crystalline MoVN2 on amorphous Al2O3 with 4.5 O/nm² between them
functional: r²SCAN with HSE06 band edges
remark: a learned potential made the glass; doubtful
p-type Schottky barrier: 2.867 eV

Zr$_{0.9}$Be$_{0.1}$O$_{1.9}$ on gallium nitride
functional: r²SCAN with hybrid band edges
remark: a learned potential made the glass
valence band offset (hole barrier): 1.001 eV